Computed values

monoclinic Ag2 Co3 Ir1 [P2/m] | LAK | D(E) averaged from about 0.2 eV below to about 0.2 eV above EF 0.607 states/eV per atom | spin polarization P close to the Fermi level -59.10 % | largest atomic spin magnetic moment 2.178 μ_B
monoclinic Ba3 I2 S4 [C2/c], I-site vacancy (VI), Δμ from equilibrium with the host's decomposition products | r2SCAN+rVV10 with HSE06 band edges | formation energy (charge +1, Fermi level at VBM) 0.37 eV | formation energy (charge -1, Fermi level at VBM) 2.67 eV